| Formula | Space group | System | Functional | Remark | Result |
|---|---|---|---|---|---|
| WMoPt2 | P4/mmm | lattice parameters set to WMoRh2 values | PET-OMat-S (machine-learned potential) | without LO-TO splitting | highest zone-center phonon frequency 233 cm⁻¹ |
| Y3Pd7Ge4 | C2/m | - | r2SCAN | - | resistivity times mean free path along worst axis 28.8 ×10⁻¹⁶ Ω m² |